Task: estimate the PET-OMat-S+D3(BJ) (machine-learned potential) result for monoclinic ZnPTe3 (#12).
Answer: unit cell volume 552.2 Å³, number of formula units Z 4 and volume per atom 27.61 Å³